First-principles data

formula	symmetry	method	result
fluorite TiO2	-	PBE	volume of the conventional unit cell 113.5 Å³; number of formula units Z 4
Os2Si3	Pbcn	MS2	volume of the conventional unit cell (40 atoms) 555.6 Å³
SnGeO4	P-3m1	r2SCAN+rVV10	volume of the conventional unit cell (6 atoms) 72.04 Å³
Ba2RuO2Se2	C2/m	r2SCAN	volume of the conventional unit cell 311.1 Å³; number of atoms in the cell 14; volume per atom 22.22 Å³
Cd2Si2AsP3	C2	HSE06	volume of the conventional unit cell 350.2 Å³; number of atoms in the cell 16
AgAlS2	P3m1	r2SCAN+D3(BJ)	volume of the conventional unit cell (4 atoms) 72.06 Å³
Cu2ThTe3	Cmcm	r2SCAN+rVV10	volume of the conventional unit cell 619.9 Å³; number of atoms in the cell 24
ZrCuSiP	P4/nmm	PBEsol	volume of the conventional unit cell (8 atoms) 118.6 Å³
MgB2GeN4	I-42m	LDA	volume of the conventional unit cell 132.3 Å³; number of formula units Z 2
orthorhombic CuFe2S3	-	vdW-DF-cx	volume of the conventional unit cell (24 atoms) 413.3 Å³; volume per atom 17.22 Å³
AgCu3Ni2Sn2	Pm	SevenNet-l3i5 (machine-learned potential)	volume of the conventional unit cell 117.4 Å³; number of formula units Z 1; volume per atom 14.68 Å³
RbCsAg4P2	I-4m2	r2SCAN	volume of the conventional unit cell 515.2 Å³; number of atoms in the cell 16
Hf5NbPd4Al6	Amm2	HSE12s	volume of the conventional unit cell (32 atoms) 577.0 Å³
SrCaFe(PO4)2	P-1	r2SCAN+U	volume of the conventional unit cell (26 atoms) 330.2 Å³
ScHf2ZrC2N2	Pmma	r2SCAN	volume of the conventional unit cell 194.1 Å³; number of formula units Z 2; volume per atom 12.13 Å³
MnVAs2	P-3m1	PET-OMat-S (machine-learned potential)	volume of the conventional unit cell (Z = 1) 63.41 Å³
C16H13NO2	P-1	r2SCAN+rVV10	volume of the conventional unit cell (Z = 2) 581.8 Å³
Pd3Cd2Se2	R-3m	r2SCAN+rVV10	volume of the conventional unit cell (hexagonal axes, 21 atoms) 405.1 Å³; volume per atom 19.29 Å³
Sc2ZnO4	R3m	r2SCAN+D3(BJ)-ATM	volume of the conventional unit cell (hexagonal axes, Z = 3) 255.0 Å³
In2GeS5	P1	PET-MAD-S 1.6 (machine-learned potential)	volume of the conventional unit cell 226.0 Å³; number of formula units Z 1
MgTi2Pt2	P4/mbm	r2SCAN+SOC	volume of the conventional unit cell (10 atoms) 168.3 Å³; volume per atom 16.83 Å³
Na2AgIn2	R-3m	r2SCAN	volume of the conventional unit cell (hexagonal axes, 15 atoms) 341.1 Å³
Pt6ZnSn	P4/mmm	PET-OMat-S (machine-learned potential)	volume of the conventional unit cell (Z = 1) 127.4 Å³
Al2PTaO8	Cmmm	r2SCAN+D3(BJ)	volume of the conventional unit cell 217.3 Å³; number of atoms in the cell 24